{"compound": "Lu5Ga3O", "space_group": "I4/mcm", "method": "r²SCAN", "electron occupation of the 5d subshell per lutetium atom": 1.8, "DOS-weighted average of E − EF over occupied Lu 5d states [eV]": -2.66, "electron occupation of the 4f subshell per lutetium atom": 14, "DOS-weighted average of E − EF over occupied Lu 4f states [eV]": -5.26, "electron occupation of the 4s subshell per gallium atom": 1.1, "DOS-weighted average of E − EF over occupied Ga 4s states [eV]": -6.50}